CoPt (space group Cm, monoclinic); r2SCAN; ρλ product along the least favorable axis: 13.7 ×10⁻¹⁶ Ω m²; spin polarization of the current: 53 %
CuFe3Cr8S16 (space group P-4m2); r2SCAN; ρλ product along the least favorable axis: 159 ×10⁻¹⁶ Ω m²; spin polarization of the current: 100 %